{"compound": "ZnCo2Te4", "space_group": "Fd-3m", "system": "at 300 K", "method": "r²SCAN", "median free path (heat carriers) [nm]": 130, "median speed (heat carriers) [km/s]": 2.2, "median lifetime (heat carriers) [ps]": 54}
{"compound": "PtP2S6", "space_group": "C2", "method": "HSE06 with spin–orbit coupling", "undoped Seebeck coefficient (900 K) [μV/K]": -116}
{"compound": "lanthanum gallium nitride La4Ga2N", "space_group": "No. 12", "method": "r²SCAN", "remark": "metallic, and in good metals electrons carry most of the heat", "bulk over shear modulus": 2.14, "longitudinal sound speed [km/s]": 3.68, "transverse sound speed [km/s]": 1.98, "mean sound speed [km/s]": 2.21, "Debye temperature [K]": 220, "minimum lattice thermal conductivity [W/(m K)]": 0.48}
{"compound": "chromium technetium oxide Cr2TcO6", "space_group": "No. 136", "method": "r2SCAN+U", "shear modulus [GPa]": 117, "Young's modulus [GPa]": 301}
{"compound": "ν-SmBO3", "system": "at T = 600 K", "method": "r²SCAN", "median free path (heat carriers) [nm]": 8.8, "median speed (heat carriers) [km/s]": 2.8, "median lifetime (heat carriers) [ps]": 2.8}
{"compound": "monoclinic Gd3BiO3(001)/SiO2(110) (I-42d) stack", "method": "r2SCAN+rVV10 with HSE06 band edges", "remark": "4f levels left out", "valence offset (film less substrate) [eV]": 6.39, "conduction offset (film less substrate) [eV]": -0.82}
{"compound": "Y7Pd3 intermetallic", "space_group": "No. 186", "method": "r²SCAN", "plasma frequency [eV]": 1.23, "rms Fermi velocity [×10⁵ m/s]": 1.18, "resistivity times mean free path [×10⁻¹⁶ Ω m²]": 41.9, "lowest plasma frequency [eV]": 1.22, "highest plasma frequency [eV]": 1.23, "resistivity times mean free path along best axis [×10⁻¹⁶ Ω m²]": 41.9}
{"compound": "Cr3PtP4", "space_group": "Pm", "method": "r²SCAN", "magnetisation [T]": 0.38, "spin polarisation at Fermi level [%]": 32}
{"compound": "Ti5GaAl2 intermetallic", "space_group": "No. 139", "method": "r²SCAN", "nearest neighbours (Al–Al) [Å]": 2.80, "nearest neighbours (Ti–Ga) [Å]": 2.80, "nearest neighbours (Ti–Ti) [Å]": 2.80}
{"compound": "Cu4AgAl5", "space_group": "P4/mmm", "method": "SOGGA11", "volume [Å³ per atom]": 14.9}
{"compound": "In2Ga3As2Sb3", "space_group": "Imm2", "system": "(100) surface, 8.6 Å film", "method": "HSE", "surface ionization energy [eV]": 4.90}
{"compound": "Ti5Ge3C", "space_group": "No. 193", "method": "r²SCAN", "resistivity times mean free path along worst axis [×10⁻¹⁶ Ω m²]": 24.6}
{"compound": "SnZrTi2O8", "space_group": "P422", "method": "GGA-PBEsol", "median energy of the optical transitions [eV]": 6.189}
{"compound": "scandium hafnium nitride Sc5Hf3N8", "space_group": "No. 166", "method": "r²SCAN", "interband ε2 (0.5 eV)": 4.7, "interband ε2 (0.75 eV)": 1.0, "interband ε2 (1 eV)": 0.44, "interband ε2 (1.25 eV)": 0.25, "interband ε2 (1.5 eV)": 0.19, "interband ε2 (2 eV)": 0.10}
{"compound": "amorphous Al2O3-SiO2-La2O3 (molar ratio 32.2:63:4.8)", "method": "r²SCAN", "remark": "a learned potential made the glass", "formation energy [eV/atom]": -3.054}
{"compound": "HfTiSSe3", "space_group": "C2/m", "system": "sheet, 2 layers", "method": "r2SCAN+D3(BJ)", "cleavage energy [J/m²]": 0.39}